Calculated properties

We ran r²SCAN on AlGa2Li2Ni2 (No. 166) and found that its cell volume (hexagonal axes) is 263.3 Å³ and its number of atoms in the cell is 21.

We ran r²SCAN on B2BaO6Zr (No. 11) and found that its unit cell volume is 243.2 Å³ and its number of formula units Z is 2.

We ran AM05 on GeRu (No. 166) and found that its conventional cell volume (hexagonal axes) is 188.8 Å³ and its number of formula units Z is 6.

We ran N12 on N3Sr3V (No. 63) and found that its unit cell volume (Z = 4) is 511.7 Å³ and its volume per atom is 18.27 Å³.